formula	symmetry	theory	result
BaCuSeF	P4/nmm	DFT (PBEsol)	unit cell volume (Z = 2) 157.0 Å³; volume per atom 19.62 Å³
Pb2SnTiO6	P4/mmm	DFT (PBEsol)	unit cell volume 128.1 Å³; number of atoms in the cell 10
LaNaO2	R-3m	hybrid DFT (HSE06)	unit cell volume (hexagonal axes, Z = 3) 239.7 Å³
FeIr3Ni2	Cmmm	SevenNet-0 (machine-learned potential)	unit cell volume (12 atoms) 152.2 Å³
LiPd	R-3m	DFT (PBEsol)	unit cell volume (hexagonal axes, Z = 3) 80.97 Å³
C15 TaV2	-	DFT (PBEsol)	unit cell volume 350.5 Å³; number of formula units Z 8
PbBi2HfO6	R3	DFT (r2SCAN)	unit cell volume (hexagonal axes, 30 atoms) 470.1 Å³
InGaAl2N4	Cm	SevenNet-0 (machine-learned potential)	unit cell volume (16 atoms) 195.8 Å³
MnZnGe	F-43m	DFT (r2SCAN)	unit cell volume 205.3 Å³; number of atoms in the cell 12
Na2PbTiO4	I-4m2	DFT (PBE)	unit cell volume (16 atoms) 218.2 Å³
ordered Cd0.8Zn0.2Se	I-4m2	N12	unit cell volume (20 atoms) 543.8 Å³; volume per atom 27.19 Å³
RbO4Cl	F-43m	PET-OMat-S+D3(BJ) (machine-learned potential)	unit cell volume (24 atoms) 451.0 Å³; volume per atom 18.79 Å³
Ga3Al2As3Sb2	Cm	DFT (r2SCAN)	unit cell volume (20 atoms) 503.1 Å³
In3RhS6	Fdd2	rev-vdW-DF2	unit cell volume (Z = 8) 1758 Å³
YN	P6_3/mmc	DFT (LDA)	unit cell volume (4 atoms) 65.66 Å³
rorisite (CaClF)	-	DFT (r2SCAN)	unit cell volume (6 atoms) 102.5 Å³
BaCe2O4	Fd-3m	DFT (r2SCAN)	unit cell volume (56 atoms) 1115 Å³
Ta2CoIr3	R-3m	MS-PBEl	unit cell volume (hexagonal axes) 265.7 Å³; number of atoms in the cell 18; volume per atom 14.76 Å³
SnPbGe2	R3m	PET-OMAD-S (machine-learned potential)	unit cell volume (hexagonal axes) 361.2 Å³; number of atoms in the cell 12; volume per atom 30.10 Å³
CaCu5-type YCo5	-	MACE-MPA-0 (machine-learned potential)	unit cell volume 82.99 Å³; number of atoms in the cell 6; volume per atom 13.83 Å³
Pa2Os6B	Fm-3m	DFT (r2SCAN)	unit cell volume (36 atoms) 560.5 Å³; volume per atom 15.57 Å³
2H-VTe2	-	rev-vdW-DF2	unit cell volume 150.7 Å³; number of formula units Z 2
Zn4AsI5	I4/mmm	PBE+D3(BJ)	unit cell volume (20 atoms) 600.5 Å³
Ni6Cd2TlSn2	P-3m1	DFT (r2SCAN)	unit cell volume (22 atoms) 359.3 Å³
CaCdP2S6	C2	r2SCAN+rVV10	unit cell volume (20 atoms) 459.4 Å³
W2SeTe3	P2_1/m	optB88-vdW	unit cell volume 315.7 Å³; number of formula units Z 2
ErHBrCl	P-3m1	r2SCAN+rVV10	unit cell volume 160.6 Å³; number of atoms in the cell 8
RbAlGe	P4/nmm	DFT (r2SCAN)	unit cell volume 165.9 Å³; number of atoms in the cell 6
Au4SrAs2	R-3m	PET-MAD-S 1.6 (machine-learned potential)	unit cell volume (hexagonal axes) 443.6 Å³; number of formula units Z 3; volume per atom 21.12 Å³
WMoRhAl9	P312	r2SCAN+SOC	unit cell volume 178.7 Å³; number of formula units Z 1
ZnCd2Hg3S3Te3	Cm	DFT (r2SCAN)	unit cell volume (Z = 2) 703.3 Å³
AuSnSb	P6_3/mmc	DFT (r2SCAN)	unit cell volume 299.0 Å³; number of formula units Z 4